| Crystal | Symmetry | Case | Theory | Mean width of the phonons, as a share of their frequency, at 300 K by the Boltzmann equation in HSE06 [%] | Share of the lattice thermal conductivity that is tunnelling between modes at 300 K by the Boltzmann equation in HSE06 [%] |
|---|---|---|---|---|---|
| VSiO3 | R-3, no. 148 | temperature: 300 | Boltzmann equation in the hybrid HSE06 | 0.73 | 1.05 |
| wolframite NiWO4 | - | temperature: 300 | Boltzmann equation in the hybrid HSE06 | 1.76 | 3.89 |